DFT results

- YAu2Ga3 (space group C2/m): r²SCAN nearest neighbours (Ga–Ga) 2.40 Å, nearest neighbours (Au–Ga) 2.59 Å, nearest neighbours (Y–Ga) 3.04 Å
- Cs3BaGe2Cl9 (space group P-3m1): r2SCAN+rVV10 hole mass (in the ab plane) 0.43 m_e, hole mass (along c) 0.62 m_e
- amorphous Sn73Si27 oxide: r2SCAN+rVV10 (remark: a learned potential made the glass) density 5.264 g/cm³, Young's modulus 97.654 GPa, mean coordination of the cations 5.271, mean bond length 1.968 Å, formation energy -2.018 eV/atom
- W6InSn (space group Pm-3): r²SCAN density 16.59 g/cm³, mean distance to the nearest neighbour 2.632 Å, lattice constant a 5.115 Å, mean distance from the W site to its 14 nearest neighbours 2.972 Å
- LiPdAu (space group Imma), m/n superlattice, m = 1, n = 1: r²SCAN density of states within about 0.4 eV of the Fermi level 0.342 states/eV per atom
- P4Te3S3 (space group Cm): rev-vdW-DF2 energy of formation 0.01 eV/atom
- Li5BrI4 (space group I4/mmm): GGA-PBEsol lowest optical phonon at the zone centre (negative if imaginary) -81.65 cm⁻¹, mean electronic relative permittivity 4.176, long-wavelength refractive index (mean over directions) 2.044, birefringence (extraordinary less ordinary index) -0.012
- Au5In2Al (space group Cm): r²SCAN states at Fermi level with spin-orbit coupling 0.31 per eV per atom